Crystal	Symmetry	Method	Result
MnMo2O8	P-1, no. 2	r2SCAN+U+rVV10	averaged Mn self-IFC 455 N/m; averaged Mo self-IFC 774 N/m; averaged O self-IFC 273 N/m
Cs3Ta(O2)4 (cesium tetraperoxotantalate)	I-42m, no. 121	r2SCAN meta-GGA	averaged Cs self-IFC 37 N/m; averaged Ta self-IFC 710 N/m; averaged O self-IFC 217 N/m
LiPdIn2	Fm-3m, no. 225	r2SCAN meta-GGA	averaged Li self-IFC 40 N/m; averaged Pd self-IFC 67 N/m; averaged In self-IFC 90 N/m
Zn3CoAl8O16	P-4m2	r2SCAN+U	averaged Zn self-IFC 203 N/m; averaged Co self-IFC 233 N/m; averaged Al self-IFC 333 N/m; averaged O self-IFC 281 N/m